We ran r²SCAN+rVV10 on the (101) surface of CoSn2 in I4/mcm (4.1 Å film) (remark: doubtful) and found that its work function φ is 4.41 eV.
We ran r2SCAN on F6 Rb1 Tc1 in No. 225 (+1% (110) biaxial strain) (remark: doubtful: the average over energy may be far from the value at the Fermi level itself, and can even change the other way) and found that its density of states within about 0.2 eV of the Fermi energy is 2.079 states/eV per atom.
We ran r²SCAN+rVV10 on C9H7N5 in No. 2 and found that its E_hull is 303 meV per atom, its cohesive energy per atom is 5.10 eV/atom and its density is 1.49 g/cm^3.
We ran rVV10 on C2H6Cl2SO in P21 (at 4 GPa) (remark: without LO-TO splitting) and found that its highest Γ-point phonon frequency is 3138 cm⁻¹.
We ran r²SCAN+rVV10 on a film of fcc Cu(100) on trigonal CaMg2N2(0001) and found that its minimum distance across the interface d_min is 2.19 angstrom and its interface dipole Δ is 1.99 eV.
We ran r2SCAN on CuNi3Se4 in P-4m2 and found that its number of 3d electrons per copper atom in filled states is 9.6, its centroid of the occupied Cu 3d PDOS (EF = 0) is -2.64 eV, its number of 3d electrons per nickel atom in filled states is 8.7, its centroid of the occupied Ni 3d PDOS (EF = 0) is -2.08 eV, its number of 4p electrons per selenium atom in filled states is 4.6 and its centroid of the occupied Se 4p PDOS (EF = 0) is -3.93 eV.
We ran r2SCAN on Al1 Ba4 Cu3 in No. 25 and found that its ρλ along the worst axis is 41.7 ×10⁻¹⁶ Ω m².
When Cr1 I3 in No. 148 is calculated with r²SCAN+U+rVV10, the B/G ratio is 1.55, the speed of sound (longitudinal) is 2.48 km s⁻¹, the transverse acoustic velocity is 1.46 km s⁻¹, the mean sound velocity vm is 1.62 km s⁻¹, the TD is 148 K and the minimum lattice thermal conductivity κ_min is 0.28 W m⁻¹ K⁻¹.
We ran r2SCAN on Ba1 In6 Pd1 in No. 123 and found that its ħΩ_p is 5.1 eV, its RMS Fermi speed is 0.93 ×10⁶ m/s, its ω_log is 8.7 meV, its α²F(ω)/ω-weighted RMS phonon energy is 11 meV, its electron-phonon coupling constant λ times mean square phonon energy is 45 meV² and its λ-weighted median phonon energy is 9.1 meV.
We ran r²SCAN+rVV10 on H2 S3 Si2 in No. 114 and found that its electron effective mass is 0.97 mₑ.
When Al1 Mo2 Rh1 in No. 47 is calculated with PET-OMAD-S (machine-learned potential), the lowest zone-center optical phonon frequency (negative if imaginary) is 53.79 cm⁻¹.
When pyromorphite (Pb5(PO4)3Cl) is calculated with r²SCAN + spin-orbit coupling, the magnitude of the valence-band spin splitting is 0.00 meV, the linear spin-splitting coefficient for holes is 0.00 eV Å, the conduction-band spin splitting Δc is 0.00 meV and the coefficient α of the linear-in-k spin splitting in the conduction band is 0.00 eV Å.
When Au11 Ga1 Y1 in No. 12 is calculated with r2SCAN, the ΔHf is -0.22 eV/atom.
We ran r2SCAN on Pd2 Si2 Y1 in No. 139 and found that its vibrational Helmholtz free energy at 50 K is 36 meV per atom, its vibrational Helmholtz free energy at 100 K is 33 meV per atom, its vibrational Helmholtz free energy at 200 K is 16 meV per atom, its vibrational Helmholtz free energy at 298 K is -11 meV per atom, its vibrational Helmholtz free energy at 600 K is -136 meV per atom and its vibrational Helmholtz free energy at 1000 K is -360 meV per atom.
We ran r2SCAN on Bi2 F4 O1 in No. 15 and found that its shear modulus is 28.8 GPa, its Young's modulus is 73.4 GPa, its Poisson's ratio (μ) is 0.27, its density is 8.61 g/cm^3, its bulk modulus of elasticity is 52.7 GPa and its universal anisotropy factor AU is 0.48.
When Cs2LiSb in F-43m is calculated with PBEsol, the electron effective mass is 0.16 mₑ.
We ran r2SCAN on Li1 N1 Sr2 Te1 in No. 123 and found that its ab-plane hole mass is 0.57 mₑ and its hole effective mass along the c axis is 20 mₑ.
We ran rSCAN on AgCu2I2Br2 in Cmm2 (1 + 1 superlattice) (remark: doubtful: the average over energy may be far from the value at the Fermi level itself, and can even change the other way) and found that its density of states within about 0.4 eV of the Fermi energy is 0.804 states/eV per atom.
When the (211) surface of α-CsCl in Pm-3m (ending in half a plane of CsCl over CsCl) is calculated with r²SCAN+rVV10, the outward displacement of the outermost Cs atoms relative to the slab centre is 0.02 angstrom and the outward displacement of the outermost Cl atoms relative to the slab centre is 0.00 angstrom.
We ran r2SCAN on Li3 O4 Ta1 in No. 12 and found that its strongest IR peak position is 346 cm⁻¹, its maximum IR mode intensity is 1044 km/mol, its sum of IR intensities is 6674 km/mol and its largest ωLO among the polar modes is 826 cm⁻¹.
When Ba2 O6 Rh1 Ti1 in No. 225 is calculated with HSE06, the magnitude of the largest Rh magnetic moment within atomic spheres is 0.46 μB.
We ran r2SCAN on Hf3 Ir2 Sc1 in No. 26 and found that its ρλ along the worst axis is 28.6 ×10⁻¹⁶ Ω m².
We ran r²SCAN+U on Ag1 Cr2 Fe1 O8 in No. 164 and found that its mean atoms-in-molecules (AIM) basin volume for Ag is 17.6 Å3, its mean atoms-in-molecules (AIM) basin volume for Fe is 7.4 Å3, its mean atoms-in-molecules (AIM) basin volume for Cr is 7.2 Å3 and its mean atoms-in-molecules (AIM) basin volume for O is 15.3 Å3.
We ran r2SCAN on Rh1 S1 Sb1 in No. 29 and found that its largest phonon frequency in the Brillouin zone is 354 cm⁻¹, its DOS-weighted average phonon frequency ωav is 214 cm⁻¹, its Debye temperature ΘD based on the mean phonon frequency ⟨ω⟩ is 411 K, its largest gap in the vibrational density of states (VDOS) is 29 cm⁻¹, its zero-point vibrational energy is 39.8 meV per atom and its constant-volume specific heat capacity at 298 K is 0.264 J/(g K).